DFT results

1. InCl2I (C2/m): HSE06+D3 theoretical band gap E_g 3.62 eV
2. Fe3InAl2 intermetallic (P4/mmm): HSE06 (remark: doubtful: the cell isn't fully relaxed) theoretical band gap E_g 0.00 eV
3. cadmium zinc sulfide (CdZn2S3) (P3m1), at 1.5 gigapascals: HSE06 theoretical band gap E_g 2.63 eV
4. CaIn4Zn2 (I4/mmm): HSE06 theoretical band gap E_g 0.00 eV
5. Ga4SnSb2Te (I-42m): HSE06 theoretical band gap E_g 0.67 eV
6. Ga6SnO10F2 (C2/m): G0W0 with spin-orbit coupling theoretical band gap E_g 4.62 eV
7. Ca2RuSi2 (C2/m), (001) surface, 8.8 Å film: HSE06 theoretical band gap E_g 0.00 eV
8. MnAl6Sn2 intermetallic (P-62m): HSE06 theoretical band gap E_g 0.00 eV
9. rubidium holmium tin iodide (RbHoSnI6) (P312): HSE06 (remark: 4f levels left out) theoretical band gap E_g 3.55 eV
10. wurtzite-kesterite Ag2ZnSiS4, at 6 gigapascals: HSE06 theoretical band gap E_g 3.22 eV [measured: Ag2ZnSiS4 (Pc) at ambient pressure: optical gap 3.28 eV]
11. thallium rhodium oxide (TlRhO3) (Cmcm): r2SCAN theoretical band gap E_g 0.00 eV
12. W3V2C5 (P-6m2): HSE06 theoretical band gap E_g 0.00 eV
13. ordered Sn0.125Ge0.125Si0.75 (P-42m), (001) biaxial strain, ε_∥ = +2.4%, ε_⊥ = 0: r2SCANh theoretical band gap E_g 0.84 eV
14. lutetium copper oxide (Lu3CuO6) (P-1), +3% strain along the [100] axis, no transverse cell relaxation: r2SCAN (remark: doubtful: two programs disagree under PBEsol) theoretical band gap E_g 0.63 eV
15. tolovkite (IrSbS) (P213): DD-r2SCANH with spin-orbit coupling theoretical band gap E_g 1.94 eV
16. strontium lanthanum arsenide (Sr3LaAs3) (P213): HSE06 theoretical band gap E_g 1.65 eV